Calculated properties

Formula	Symmetry	Theory	Result
TlVCSn	P3m1, trigonal	PET-OMat-S (machine-learned potential)	unit cell volume 84.57 Å³; number of formula units Z 1
C<sub>6</sub>H<sub>4</sub>IN<sub>3</sub>	Fdd2, orthorhombic	r2SCAN+D3(BJ)	unit cell volume (Z = 16) 2935 Å³; volume per atom 13.10 Å³
BaLiP	P63/mmc	HSE06	unit cell volume (Z = 2) 152.4 Å³
Ag<sub>2</sub>ScAlSi<sub>4</sub>O<sub>12</sub>	C2, monoclinic	HSE06	unit cell volume (Z = 2) 444.8 Å³
Co<sub>5</sub>Pd	P-3m1, trigonal	PBEsol	unit cell volume (Z = 1) 67.59 Å³; volume per atom 11.27 Å³
Cu<sub>2</sub>HgSiTe<sub>2</sub>Se<sub>2</sub>	Fmm2, orthorhombic	r2SCANh	unit cell volume (32 atoms) 805.8 Å³
Ta<sub>3</sub>NbMo<sub>2</sub>C<sub>6</sub>	P3m1, trigonal	r2SCAN	unit cell volume (12 atoms) 130.6 Å³; volume per atom 10.88 Å³
Zr4LiC2Bi	P-6m2	vdW-DF-cx	unit cell volume (Z = 1) 149.9 Å³